{"compound": "CeRu4P12", "space_group": "Im-3", "method": "DFT (r2SCAN)", "heat capacity C_v at 50 K [J/(mol K)]": 39, "heat capacity C_v at 100 K [J/(mol K)]": 139, "heat capacity C_v at 200 K [J/(mol K)]": 294, "heat capacity C_v at 298 K [J/(mol K)]": 355, "heat capacity C_v at 600 K [J/(mol K)]": 405, "heat capacity C_v at 1000 K [J/(mol K)]": 416}
{"compound": "CH3KN2O", "space_group": "Pbca", "method": "r2SCAN+rVV10", "heat capacity C_v at 50 K [J/(mol K)]": 24.8, "heat capacity C_v at 100 K [J/(mol K)]": 52.0, "heat capacity C_v at 200 K [J/(mol K)]": 76.8, "heat capacity C_v at 298 K [J/(mol K)]": 96.0, "heat capacity C_v at 600 K [J/(mol K)]": 136.0, "heat capacity C_v at 1000 K [J/(mol K)]": 161.6}
{"compound": "ZnAlON", "space_group": "Pca21", "method": "DFT (r2SCAN)", "heat capacity C_v at 50 K [J/(mol K)]": 8.0, "heat capacity C_v at 100 K [J/(mol K)]": 24.0, "heat capacity C_v at 200 K [J/(mol K)]": 51.6, "heat capacity C_v at 298 K [J/(mol K)]": 69.6, "heat capacity C_v at 600 K [J/(mol K)]": 90.0, "heat capacity C_v at 1000 K [J/(mol K)]": 96.0}
{"compound": "potassium thallium tin oxide (K3Tl3SnO8)", "space_group": "R-3m", "method": "DFT (r2SCAN)", "heat capacity C_v at 50 K [J/(mol K)]": 78, "heat capacity C_v at 100 K [J/(mol K)]": 166, "heat capacity C_v at 200 K [J/(mol K)]": 274, "heat capacity C_v at 298 K [J/(mol K)]": 321, "heat capacity C_v at 600 K [J/(mol K)]": 358, "heat capacity C_v at 1000 K [J/(mol K)]": 369}
{"compound": "Cr1 Eu1 O6 Te1", "space_group": "P-31c", "method": "DFT (r2SCAN)", "heat capacity C_v at 50 K [J/(mol K)]": 26.1, "heat capacity C_v at 100 K [J/(mol K)]": 64.8, "heat capacity C_v at 200 K [J/(mol K)]": 129.6, "heat capacity C_v at 298 K [J/(mol K)]": 167.4, "heat capacity C_v at 600 K [J/(mol K)]": 207.0, "heat capacity C_v at 1000 K [J/(mol K)]": 217.8}
{"compound": "ZnIn2SnO6", "space_group": "R3", "method": "DFT (r2SCAN)", "heat capacity C_v at 50 K [J/(mol K)]": 31, "heat capacity C_v at 100 K [J/(mol K)]": 82, "heat capacity C_v at 200 K [J/(mol K)]": 157, "heat capacity C_v at 298 K [J/(mol K)]": 196, "heat capacity C_v at 600 K [J/(mol K)]": 234, "heat capacity C_v at 1000 K [J/(mol K)]": 243}
{"compound": "Cl6 Rb2 Se1", "space_group": "Fm-3m", "method": "r2SCAN+rVV10", "heat capacity C_v at 50 K [J/(mol K)]": 99.0, "heat capacity C_v at 100 K [J/(mol K)]": 162.0, "heat capacity C_v at 200 K [J/(mol K)]": 203.4, "heat capacity C_v at 298 K [J/(mol K)]": 214.2, "heat capacity C_v at 600 K [J/(mol K)]": 222.3, "heat capacity C_v at 1000 K [J/(mol K)]": 223.2}
{"compound": "Gd1 H3 O3", "space_group": "P63/m", "method": "DFT (r2SCAN)", "heat capacity C_v at 50 K [J/(mol K)]": 15.4, "heat capacity C_v at 100 K [J/(mol K)]": 42.7, "heat capacity C_v at 200 K [J/(mol K)]": 86.8, "heat capacity C_v at 298 K [J/(mol K)]": 111.3, "heat capacity C_v at 600 K [J/(mol K)]": 137.2, "heat capacity C_v at 1000 K [J/(mol K)]": 148.4}
{"compound": "Ge2 O12 Y5", "space_group": "C2/m", "method": "DFT (r2SCAN)", "heat capacity C_v at 50 K [J/(mol K)]": 42, "heat capacity C_v at 100 K [J/(mol K)]": 141, "heat capacity C_v at 200 K [J/(mol K)]": 296, "heat capacity C_v at 298 K [J/(mol K)]": 372, "heat capacity C_v at 600 K [J/(mol K)]": 445, "heat capacity C_v at 1000 K [J/(mol K)]": 464}
{"compound": "sodium platinum sulfide (Na2PtS2)", "space_group": "Cmc21", "method": "DFT (r2SCAN)", "heat capacity C_v at 50 K [J/(mol K)]": 33.5, "heat capacity C_v at 100 K [J/(mol K)]": 73.5, "heat capacity C_v at 200 K [J/(mol K)]": 105.5, "heat capacity C_v at 298 K [J/(mol K)]": 115.0, "heat capacity C_v at 600 K [J/(mol K)]": 122.0, "heat capacity C_v at 1000 K [J/(mol K)]": 124.0}
{"compound": "titanium selenide (TiSe5)", "space_group": "Cmcm", "method": "r2SCAN+rVV10", "heat capacity C_v at 50 K [J/(mol K)]": 49.8, "heat capacity C_v at 100 K [J/(mol K)]": 98.4, "heat capacity C_v at 200 K [J/(mol K)]": 131.4, "heat capacity C_v at 298 K [J/(mol K)]": 141.0, "heat capacity C_v at 600 K [J/(mol K)]": 147.6, "heat capacity C_v at 1000 K [J/(mol K)]": 148.8}
{"compound": "Rb6O2Se", "space_group": "P31m", "method": "r2SCAN+rVV10", "heat capacity C_v at 50 K [J/(mol K)]": 117.9, "heat capacity C_v at 100 K [J/(mol K)]": 174.6, "heat capacity C_v at 200 K [J/(mol K)]": 207.9, "heat capacity C_v at 298 K [J/(mol K)]": 216.9, "heat capacity C_v at 600 K [J/(mol K)]": 222.3, "heat capacity C_v at 1000 K [J/(mol K)]": 224.1}